Computed values

Ag(100) grown on Ba2PCl(10-14) by r²SCAN+rVV10 (remark: this method failed a lab check: work of separation) -> work per unit area to separate the interface into two free surfaces 0.952 J/m^2
AuSn(10-10) grown on WC(10-11), lattice match 4 by r²SCAN+rVV10 -> work per unit area to separate the interface into two free surfaces 2.44 J/m^2, shortest distance across the interface 2.29 Å, work function difference (AuSn minus WC) 0.183 eV
Pm-3m TbMg(110) on R-3 La4Ti3O12(10-14), fit 4 by r²SCAN+rVV10 (remark: this method failed a lab check: work of separation) -> work per unit area to separate the interface into two free surfaces 1.82 J/m^2
Cu(111) grown on Ti2InN(0001) by r²SCAN+rVV10 -> work per unit area to separate the interface into two free surfaces 4.28 J/m^2, shortest distance across the interface 2.41 Å, work function difference (Cu minus Ti2InN) 0.0147 eV
Pbam Pb3O4(100) on F-43m GaAs(110) by r²SCAN+rVV10 -> work per unit area to separate the interface into two free surfaces 1.10 J/m^2, shortest distance across the interface 1.74 Å, potential step due to the interface dipole 0.64 eV
MgF2(101) grown on BaCO3(100) by r²SCAN+rVV10 -> work per unit area to separate the interface into two free surfaces 0.83 J/m^2, shortest distance across the interface 2.04 Å, potential step due to the interface dipole 1.17 eV
Al(111) grown on ε-GaSe(0001) by r²SCAN+rVV10 (remark: this method failed a lab check: work of separation) -> work per unit area to separate the interface into two free surfaces 0.310 J/m^2
K3As(10-10) grown on Cu2O(111), lattice match 2 by r²SCAN+rVV10 -> work per unit area to separate the interface into two free surfaces 1.07 J/m^2, shortest distance across the interface 2.36 Å, potential step due to the interface dipole -3.45 eV